Q: What does PET-OMAD-S (machine-learned potential) give for trigonal ordered HgSe0.8Te0.2 [P3m1] ([0001] axis strained uniaxially by -1.5%)?
A: The volume is 29.8 Å³ per atom.

Q: What does r2SCAN+U+rVV10 give for monoclinic CsMnInBr4 [P21/m]?
A: The volume is 34.6 Å³ per atom.

Q: What does DFT (r2SCAN) give for orthorhombic Na2Mg2RuH8 [Pbam]?
A: The volume is 10.4 Å³ per atom.

Q: What does r2SCAN+rVV10 give for triclinic C9H11BO4 [P-1]?
A: The volume is 8.5 Å³ per atom.

Task: estimate the SevenNet-l3i5 (machine-learned potential) result for orthorhombic ordered CuIn0.25Ga0.25Al0.5S2 [Amm2] ([100] axis strained uniaxially by +2%).
Answer: volume 19.6 Å³ per atom

Task: estimate the DFT (r2SCAN) result for tetragonal MgAl2Se4 [P-42m].
Answer: volume 25.2 Å³ per atom

Task: estimate the DFT (r2SCAN) result for orthorhombic Ga2BiPO8 [Cmmm].
Answer: volume 10.0 Å³ per atom

Task: estimate the DFT (r2SCAN) result for Mg6HgS6Se [R3m].
Answer: volume 23.6 Å³ per atom

Q: What does r2SCAN+rVV10 give for orthorhombic K2TlBr3 [Immm]?
A: The volume is 35.3 Å³ per atom.

Task: estimate the DFT (r2SCAN) result for BaTl2 [P63/mmc] (no spin).
Answer: volume 34.6 Å³ per atom

Task: estimate the r2SCAN+rVV10 result for CrSnTe3 [P21/m].
Answer: volume 29.0 Å³ per atom

Q: What does DFT (r2SCAN) give for VCuGa [I4mm]?
A: The volume is 13.3 Å³ per atom.